Computed values

formula	space group	system	method	result
ordered NbAs0.5P0.5	No. 7	(010)-oriented surface, film thickness 14.3 Å	PBEsol	mean distance to the nearest neighbour 2.509 Å; distance between the film's outermost nuclei 13.48 Å; shortest distance between two atoms 2.382 Å
PdNiSi4	No. 166	(11-20)-oriented surface, film thickness 7.9 Å	PBEsol	mean distance to the nearest neighbour 2.358 Å; distance between the film's outermost nuclei 6.067 Å; shortest distance between two atoms 2.278 Å
hexagonal sodium bismuthide	No. 194	(0001)-oriented surface, film thickness 4.8 Å	PBEsol	mean distance to the nearest neighbour 3.102 Å; distance between the film's outermost nuclei 3.081 Å; shortest distance between two atoms 3.081 Å
ScGaAl2N4	P4mm	+2% uniaxial strain along [001], other dimensions held	PBEsol	mean distance to the nearest neighbour 2.040 Å; shortest distance from Sc to its first shell of neighbours 2.123 Å; longest distance from Sc to its first shell of neighbours 2.283 Å
wurtzite boron phosphide	-	+2.4% (11-20) biaxial strain, out-of-plane dimension fixed	PBEsol	mean distance to the nearest neighbour 1.973 Å; shortest distance from B to its first shell of neighbours 1.973 Å; longest distance from B to its first shell of neighbours 2.018 Å
TaMo3	No. 123	keeping the WMo3 lattice	PBEsol	mean distance to the nearest neighbour 2.707 Å; mean distance from the Ta site to its 8 nearest neighbours 2.736 Å
SnSi2	No. 44	keeping the GeSi2 lattice	r2SCAN	mean distance to the nearest neighbour 2.312 Å; mean distance from the Sn site to its 4 nearest neighbours 2.456 Å
ZrTi2	No. 187	(11-20)-oriented surface, film thickness 11.7 Å	r2SCAN	mean distance to the nearest neighbour 2.770 Å; distance between the film's outermost nuclei 9.638 Å; shortest distance between two atoms 2.637 Å
OsC2	Immm	on the lattice of OsB2	r2SCAN	mean distance to the nearest neighbour 1.669 Å; mean distance from the C site to its 3 nearest neighbours 1.913 Å
HfSiS	P4/nmm	(100) surface, 8.8 Å film	PBEsol	mean distance to the nearest neighbour 2.543 Å; distance between the film's outermost nuclei 7.217 Å; shortest distance between two atoms 2.478 Å
ordered Sc0.5In0.5N	No. 123	+1.8% shear deformation between [001] and [110]	r2SCAN	mean distance to the nearest neighbour 2.290 Å; shortest distance from In to its first shell of neighbours 2.290 Å; longest distance from In to its first shell of neighbours 2.312 Å
hcp Re	P63/mmc	+3% biaxial strain in the (10-10) plane, other dimensions held	PBEsol	mean distance to the nearest neighbour 2.771 Å; shortest distance from Re to its first shell of neighbours 2.771 Å; longest distance from Re to its first shell of neighbours 2.833 Å
NiMo	No. 221	keeping the WMo lattice	PBEsol	mean distance to the nearest neighbour 2.721 Å; mean distance from the Ni site to its 8 nearest neighbours 2.721 Å
LaGeSi	No. 194	keeping the LaCuSi lattice	PBEsol	mean distance to the nearest neighbour 2.665 Å; mean distance from the Ge site to its 3 nearest neighbours 2.413 Å
magnesium oxide (MgO)	-	+2% (110) biaxial strain, out-of-plane dimension fixed	PBEsol	mean distance to the nearest neighbour 2.126 Å; shortest distance from Mg to its first shell of neighbours 2.126 Å; longest distance from Mg to its first shell of neighbours 2.147 Å
Ti2CuGa	No. 139	keeping the Ti2CuAl lattice	PBEsol	mean distance to the nearest neighbour 2.731 Å; mean distance from the Ga site to its 12 nearest neighbours 2.749 Å